Crystal  Symmetry  System  Functional  Remark  Result
CuSiF6  P-1  -  DFT-r2SCAN  -  hull distance 2 meV per atom; cohesive energy per atom 4.53 eV per atom; density ρ 3.91 g cm⁻³
FeOCl-type TiNI  -  -  r²SCAN+SOC  The undoped crystal's own electrons and holes change the coefficient by 10 μV/K or more up to 10¹⁹ per cm³ at 300 K, up to 10²⁰ at 600 K and up to 10²⁰ at 900 K, and the second set's often at heavier doping and lower temperature too. Those values, of which some even have their sign reversed, hang on the gap, and on giving electrons and holes the same relaxation time. r2SCAN usually makes a gap too narrow. HSE06 gives these bands a gap of 0.47 eV  thermoelectric power of the undoped crystal parallel to the a axis at 300 K -11 uV/K; thermoelectric power of the undoped crystal parallel to the a axis at 600 K 42 uV/K; thermoelectric power of the undoped crystal parallel to the a axis at 900 K 89 uV/K; intrinsic b-axis thermopower at 300 K -64 uV/K; intrinsic b-axis thermopower at 600 K -91 uV/K; intrinsic b-axis thermopower at 900 K -98 uV/K
Cr₂AgYO₈  No. 119  -  DFT-r2SCAN  -  elastic stiffness C11 164 GPa; elastic stiffness C12 37.4 GPa; elastic stiffness C13 72.4 GPa; elastic stiffness C33 213 GPa; elastic stiffness C44 25.8 GPa; elastic stiffness C66 8.4 GPa
BeS  No. 186  -  DFT-r2SCAN  -  peak center of the strongest Raman line 562 1/cm; Raman peak area percent (strongest line) 41; Raman scattering efficiency S of the strongest mode 50 ×10⁻⁹ per cm per sr; spectrally integrated Raman efficiency (all bands) 120 ×10⁻⁹ per cm per sr; mean optical dielectric constant 4.95
Pd₅CoGe₃  No. 38  spin polarisation off  DFT-r2SCAN  -  density ρ 10.07 g cm⁻³; cohesive energy per atom 4.42 eV per atom; DOS at the Fermi level 0.289 per eV per atom
Ti3MoN2  Imm2  -  PET-OMat-S (machine-learned potential)  without LO-TO splitting  ω_max(Γ) 634 1/cm
AlGaInN₃  No. 156  -2% equibiaxial strain in (112̄0)  DFT-PBEsol  -  computed lowest direct bandgap 0.836 eV
Ag₄K₂Te₃  No. 12  -  DFT-HSE06  -  bulk modulus calculated with the HSE06 hybrid functional 22 GPa; shear modulus (HSE06) 7 GPa; Young's modulus calculated with HSE06 20 GPa
NbSe₂ contact to 1L-α-In₂Se₃ (tetrahedral In down)  -  -  r²SCAN+rVV10  -  ideal work of separation (unrelaxed) 0.252 J m-2; vertical separation dz at the interface 3.399 Å; contact work function 5.785 eV; shift of the vacuum level caused by the 2D overlayer 0.856 eV
ErCsS₂  No. 166  -  DFT-PBEsol  -  volume 27.8 Å³/atom
Al₂CuCl₈  No. 14  -  r²SCAN+rVV10  -  gravimetric heat capacity at constant volume (298 K) 0.610 kJ/(kg K)
NdN(100) [Fm3̄m] grown on Xe(111) [Fm3̄m]  -  -  r²SCAN+rVV10  -  separation work 0.222 J m-2; minimum atom–atom distance between film and substrate 3.65 Å; potential step due to the interface dipole 0.533 eV
C16H4Br4N4  P-1  -  rVV10  doubtful  electron effective mass m* 3.18 m_0
AmFeCuBaO₅  No. 99  -  DFT-HSE06  -  computed Eg^dir 2.07 eV
gamma-BeLi₂SiO₄  -  -  DFT-r2SCAN  -  mean on-site force constant Φii of Li 82 N/m; mean on-site force constant Φii of Be 251 N/m; mean on-site force constant Φii of Si 768 N/m; mean on-site force constant Φii of O 323 N/m
Si(111) with a C₄₉-TiSi₂ overlayer, with interfacial Ir  -  -  r²SCAN with HSE06 band edges  this method failed its lab check  n-type Schottky barrier 0.63 eV; p-type Schottky barrier 0.49 eV